Computed values

RhRu5Sc6 (Immm, orthorhombic) by r²SCAN => energy above hull 0.0 meV/atom, cohesive energy 5.75 eV/atom, states at Fermi level 0.58 per eV per atom, unenhanced Sommerfeld coefficient 16.3 mJ/(mol K²), density 7.45 g/cm³
CrTaTi (Amm2, orthorhombic) by r²SCAN => energy above hull 93 meV/atom, cohesive energy 5.29 eV/atom, states at Fermi level 0.57 per eV per atom, unenhanced Sommerfeld coefficient 3.99 mJ/(mol K²), density 9.95 g/cm³, formation energy with spin-orbit coupling 0.087 eV/atom
CrTa3 (P4/mmm, tetragonal) by r²SCAN => energy above hull 81 meV/atom, cohesive energy 6.77 eV/atom, states at Fermi level 1.04 per eV per atom, unenhanced Sommerfeld coefficient 9.80 mJ/(mol K²), density 15 g/cm³, formation energy with spin-orbit coupling 0.066 eV/atom
Ag3SbTe4 (Pmn2_1, orthorhombic) by r2SCAN+rVV10 => vibrational entropy (50 K) 100.8 J/(mol K), vibrational entropy (100 K) 198.4 J/(mol K), vibrational entropy (200 K) 323.2 J/(mol K), vibrational entropy (298 K) 400.0 J/(mol K), vibrational entropy (600 K) 537.6 J/(mol K), vibrational entropy (1000 K) 639.2 J/(mol K)